Sc₂Pd₉In in P4/mmm, No. 123 by DFT (r2SCAN) -> ρλ along the worst axis 24.1 ×10⁻¹⁶ Ω m²
Fe₅Al₃ in Im-3m, No. 229 by DFT (r2SCAN) -> ΔH_f -0.13 eV per atom
MgZnSe₂ in Pmc2₁, No. 26 by DFT (r2SCAN) -> hole Fröhlich coupling constant 1.4, Frohlich parameter (electron) 0.56
InGaZnO₄ (IGZO) in P2/m, No. 10, (Hᵢ + V_{O}) complex, ordered alloy by hybrid DFT (HSE06) (remark: shallow levels aren't counted) -> lower limit of the stable charge-state range 1 e
NaIrIO₆ in P312, No. 149 by DFT (r2SCAN) -> theoretical smallest direct band-gap energy E_g,dir 0.49 eV
a-Zr₀.₅₁Si₀.₄₉O₂ by r2SCAN+rVV10 (remark: a learned potential made the glass) -> density 3.82 g/cm³
LuPd₃B in Pm-3m, No. 221 by DFT-PBEsol -> theoretical E_g 0.00 eV
α-VO(TeO₃) by r2SCAN+U -> c_V(298 K) 0.460 J g⁻¹ K⁻¹
Ba₂Pd₆InAs in R-3m, No. 166 by DFT (r2SCAN) -> ρλ along the worst axis 220 ×10⁻¹⁶ Ω m²
TlPb2NpCl8 in P2/m by r2SCAN+U -> average Bader volume of Tl 32.4 Å³, average Bader volume of Pb 25.5 Å³, average Bader volume of Np 21.4 Å³, average Bader volume of Cl 35.2 Å³
Nb₄SiSb₂ in I4/mcm, No. 140 by DFT (r2SCAN) -> elastic constant C11 208 GPa, elastic constant C12 80.2 GPa, elastic constant C13 76.8 GPa, elastic constant C33 308 GPa, elastic constant C44 81.8 GPa, elastic constant C66 86.2 GPa
MgZn₃Se₄ in I-42m, No. 121, Znᵢ center by r2SCAN with HSE06 band edges (remark: further charges may be stable) -> zero-phonon line for hole capture in charge state +1 2.15 eV, E_rel (h⁺ capture at q = +1) 0.54 eV, mean phonon energy of the q → q + 1 hole-capture transition with q = +1 24 meV, S (Huang–Rhys, lower bound) for h⁺ capture at q = +1 22.6, classical hole capture barrier (q = +1) 1.19 eV, PL peak position for radiative hole capture by the +1 charge state 1.61 eV
CaPdIn5 in P4/mmm by DFT (r2SCAN) -> Fermi-level density of states 0.35 per eV per atom
EuGe2-type calcium disilicide by DFT (r2SCAN) -> ⟨q_Bader⟩(Ca) 1.36 e, ⟨q_Bader⟩(Si) -0.68 e
Mg2NiTa2O8 in C2/c, at 300 K by r2SCAN+U -> a-axis phonon thermal conductivity κ_ph 4.9 W/m·K, κ_L,b 5.1 W/m·K, κ_lat (c axis) 6.5 W/m·K
YZr3N4 in Cmmm by DFT (r2SCAN) -> elastic constant C11 440 GPa, elastic constant C12 110 GPa, elastic constant C13 167 GPa, elastic constant C22 499 GPa, elastic constant C23 108 GPa, elastic constant C33 439 GPa